Computed values

compound; symmetry; system; theory; mean outward displacement of first-shell atoms from the defect site [Å]; maximum host-atom displacement [Å]
Ge3 Si7; I-4m2; neutral Si monovacancy (V_Si) (site 2 of 4), 50-atom host supercell; r2SCAN meta-GGA; -0.199; 0.274